{"compound": "hexagonal Zr6PdSb2", "space_group": "P-62m", "method": "r2SCAN meta-GGA", "energy above hull [meV/atom]": 0.0, "cohesive energy [eV/atom]": 5.50, "states at Fermi level [per eV per atom]": 0.67, "unenhanced Sommerfeld coefficient [mJ/(mol K²)]": 14.31, "density [g/cm³]": 7.53, "formation energy with spin-orbit coupling [eV/atom]": -0.683}
{"compound": "orthorhombic YRhIr", "space_group": "Imma", "method": "r2SCAN meta-GGA", "energy above hull [meV/atom]": 0.0, "cohesive energy [eV/atom]": 6.39, "states at Fermi level [per eV per atom]": 0.49, "unenhanced Sommerfeld coefficient [mJ/(mol K²)]": 3.48, "density [g/cm³]": 12.01, "formation energy with spin-orbit coupling [eV/atom]": -0.835}
{"compound": "monoclinic LaMg11In", "space_group": "C2/m", "method": "r2SCAN meta-GGA", "energy above hull [meV/atom]": 10, "cohesive energy [eV/atom]": 2.05, "states at Fermi level [per eV per atom]": 0.37, "unenhanced Sommerfeld coefficient [mJ/(mol K²)]": 11.3, "density [g/cm³]": 2.78}
{"compound": "trigonal LaMgPd2Ge2", "space_group": "P-3m1", "method": "r2SCAN meta-GGA", "energy above hull [meV/atom]": 13, "cohesive energy [eV/atom]": 4.42, "states at Fermi level [per eV per atom]": 0.50, "unenhanced Sommerfeld coefficient [mJ/(mol K²)]": 7.02, "density [g/cm³]": 7.40}
{"compound": "hexagonal ScZrAu2Ga2", "space_group": "P-6m2", "method": "r2SCAN meta-GGA", "energy above hull [meV/atom]": 35, "cohesive energy [eV/atom]": 4.43, "states at Fermi level [per eV per atom]": 0.63, "unenhanced Sommerfeld coefficient [mJ/(mol K²)]": 8.82, "density [g/cm³]": 10.09, "formation energy with spin-orbit coupling [eV/atom]": -0.753}
{"compound": "tetragonal Zr3Zn4", "space_group": "I4/mmm", "method": "r2SCAN meta-GGA", "energy above hull [meV/atom]": 133, "cohesive energy [eV/atom]": 3.49, "states at Fermi level [per eV per atom]": 0.56, "unenhanced Sommerfeld coefficient [mJ/(mol K²)]": 9.31, "density [g/cm³]": 7.13}
{"compound": "monoclinic Sc6ZnP2Se3", "space_group": "C2/m", "method": "r2SCAN meta-GGA", "energy above hull [meV/atom]": 68, "cohesive energy [eV/atom]": 4.88, "states at Fermi level [per eV per atom]": 0.35, "unenhanced Sommerfeld coefficient [mJ/(mol K²)]": 10.0, "density [g/cm³]": 4.42}
{"compound": "cubic europium monosulfide (EuS)", "space_group": "Pm-3m", "method": "r2SCAN meta-GGA", "energy above hull [meV/atom]": 334, "cohesive energy [eV/atom]": 4.69, "states at Fermi level [per eV per atom]": 0.26, "unenhanced Sommerfeld coefficient [mJ/(mol K²)]": 1.22, "density [g/cm³]": 6.65, "expt.": "EuS (Fm-3m): cohesive energy = 204.8 kcal/mol (298 K); EuS (cubic, Fm-3m): density = 5.75 g/cm³"}
{"compound": "Zr2Pd5Pt5", "space_group": "C2/m", "method": "r2SCAN meta-GGA", "energy above hull [meV/atom]": 18, "cohesive energy [eV/atom]": 5.74, "states at Fermi level [per eV per atom]": 0.58, "unenhanced Sommerfeld coefficient [mJ/(mol K²)]": 16.4, "density [g/cm³]": 14.76, "formation energy with spin-orbit coupling [eV/atom]": -0.697}
{"compound": "hexagonal MgZr6Sn", "space_group": "P-6m2", "method": "r2SCAN meta-GGA", "energy above hull [meV/atom]": 23, "cohesive energy [eV/atom]": 5.08, "states at Fermi level [per eV per atom]": 0.44, "unenhanced Sommerfeld coefficient [mJ/(mol K²)]": 8.24, "density [g/cm³]": 6.39, "formation energy with spin-orbit coupling [eV/atom]": -0.194}
{"compound": "rhombohedral Ag7FeF12", "space_group": "R-3", "method": "r2SCAN+U", "energy above hull [meV/atom]": 23, "states at Fermi level [per eV per atom]": 0.26, "unenhanced Sommerfeld coefficient [mJ/(mol K²)]": 12.4, "density [g/cm³]": 5.96}
{"compound": "hexagonal Pd6Ge2Si", "space_group": "P-62m", "method": "r2SCAN meta-GGA", "energy above hull [meV/atom]": 0.0, "cohesive energy [eV/atom]": 4.71, "states at Fermi level [per eV per atom]": 0.21, "unenhanced Sommerfeld coefficient [mJ/(mol K²)]": 4.50, "density [g/cm³]": 10.2}